Simulation summary

Q: What does HSE give for CoLaSb₂ [P4/nmm, No. 129] (remark: doubtful)?
A: The conventional cell volume (8 atoms) is 201.7 Å³ and the volume per atom is 25.22 Å³.

Task: estimate the r²SCAN result for Bi₂KNbO₆ [C2/m, No. 12].
Answer: conventional cell volume (40 atoms) 626.7 Å³ and volume per atom 15.67 Å³

Q: What does GGA-PBEsol give for AlBaInPt [Cm, No. 8]?
A: The conventional cell volume is 207.9 Å³ and the number of formula units Z is 2.

Q: What does GGA-PBEsol give for Al₂GaInNi₄ [Pmmm, No. 47]?
A: The conventional cell volume is 100.6 Å³ and the number of formula units Z is 1.

Task: estimate the rSCAN result for Al₃Co₂Ti [P4/mmm, No. 123].
Answer: conventional cell volume 76.66 Å³ and number of atoms in the cell 6

Q: What does GGA-PBE give for Sr2Hg2CTe [P-6]?
A: The conventional cell volume is 493.7 Å³, the number of atoms in the cell is 18 and the volume per atom is 27.43 Å³.

Task: estimate the r²SCAN result for H₂SSc₂ [P6₃/mmc, No. 194].
Answer: conventional cell volume (Z = 2) 125.1 Å³

Q: What does PBE0 give for HF [Cmc21]?
A: The conventional cell volume is 89.84 Å³, the number of formula units Z is 4 and the volume per atom is 11.23 Å³.

Q: What does r2SCAN+rVV10 give for EuSnZn [P6₃mc, No. 186]?
A: The conventional cell volume is 146.3 Å³ and the number of atoms in the cell is 6.

Q: What does r2SCAN+rVV10 give for Hg₇Mg₇S₈Se₈TcZn [Pm, No. 6]?
A: The conventional cell volume (Z = 1) is 809.0 Å³.

Task: estimate the r²SCAN result for AlZn [P4/nmm, No. 129].
Answer: conventional cell volume 60.56 Å³ and number of formula units Z 2

Task: estimate the GGA-PBEsol result for AgBaPSr [F-43m, No. 216].
Answer: conventional cell volume (16 atoms) 443.9 Å³ and volume per atom 27.74 Å³

Task: estimate the r²SCAN result for LuAl3O6 [R3].
Answer: conventional cell volume (hexagonal axes, Z = 3) 285.6 Å³

Task: estimate the r²SCAN result for C₃LuSc₃ [Cc, No. 9].
Answer: conventional cell volume 390.4 Å³, number of formula units Z 4 and volume per atom 13.94 Å³

Task: estimate the r2SCAN+rVV10 result for K₈P₄Sn [Fd-3m, No. 227].
Answer: conventional cell volume 3401 Å³ and number of atoms in the cell 104

Task: estimate the PET-OMat-S (machine-learned potential) result for CsLaSi₄ [C222₁, No. 20].
Answer: conventional cell volume (Z = 4) 593.1 Å³ and volume per atom 24.71 Å³

Q: What does HSE give for Cu3Au-type InPt₃?
A: The conventional cell volume is 64.26 Å³ and the number of atoms in the cell is 4.

Q: What does r²SCAN give for Ca2Y4Au4ZnAgIn6 [Imm2]?
A: The conventional cell volume is 823.4 Å³, the number of atoms in the cell is 36 and the volume per atom is 22.87 Å³.

Q: What does MACE-MPA-0 (machine-learned potential) give for NaTaO3 [Pnma] (remark: doubtful)?
A: The conventional cell volume is 270.8 Å³ and the number of atoms in the cell is 20.

Q: What does r²SCAN give for In₃PdSn₂Sr₃ [P-62m, No. 189]?
A: The conventional cell volume is 252.5 Å³, the number of atoms in the cell is 9 and the volume per atom is 28.06 Å³.

Task: estimate the r2SCAN+U result for NiO₃Sr [R-3m, No. 166].
Answer: conventional cell volume (hexagonal axes) 520.6 Å³, number of formula units Z 9 and volume per atom 11.57 Å³

Q: What does rVV10 give for Bi₈S₃Te₉ [Pm, No. 6]?
A: The conventional cell volume is 691.9 Å³ and the number of formula units Z is 1.

Task: estimate the GGA-PBEsol result for Ge₂Si [Fddd, No. 70].
Answer: conventional cell volume 417.1 Å³, number of formula units Z 8 and volume per atom 17.38 Å³

Q: What does r2SCAN+D3(BJ) give for BiSb₃Se₆ [Pm, No. 6]?
A: The conventional cell volume (10 atoms) is 277.5 Å³.

Q: What does r2SCAN+rVV10 give for As₃Ca₃In [Pnma, No. 62]?
A: The conventional cell volume (Z = 4) is 716.0 Å³.

Task: estimate the PET-MAD-S 1.6 (machine-learned potential) result for AsSc₃Se₂ [C2/m, No. 12].
Answer: conventional cell volume (24 atoms) 491.6 Å³

Task: estimate the r2SCAN+D3(BJ) result for 2H-NbTe₂.
Answer: conventional cell volume (6 atoms) 163.2 Å³

Task: estimate the HSE12 result for AlGaO₂Sr₆ [Fm-3m, No. 225].
Answer: conventional cell volume 1090 Å³ and number of atoms in the cell 40

Task: estimate the r2SCAN+rVV10 result for Hf2Zr2CN3 [P-3m1].
Answer: conventional cell volume (8 atoms) 95.87 Å³ and volume per atom 11.98 Å³

Q: What does PET-OMat-S (machine-learned potential) give for Ba4TeSe3 [Pm-3m]?
A: The conventional cell volume is 314.5 Å³ and the number of atoms in the cell is 8.

Task: estimate the r2SCAN+SOC result for CsF₂ [I4/mmm, No. 139].
Answer: conventional cell volume (6 atoms) 126.6 Å³ and volume per atom 21.11 Å³

Task: estimate the MACE-MPA-0 (machine-learned potential) result for C₂OZr₆ [P-31m, No. 162].
Answer: conventional cell volume 151.1 Å³, number of formula units Z 1 and volume per atom 16.79 Å³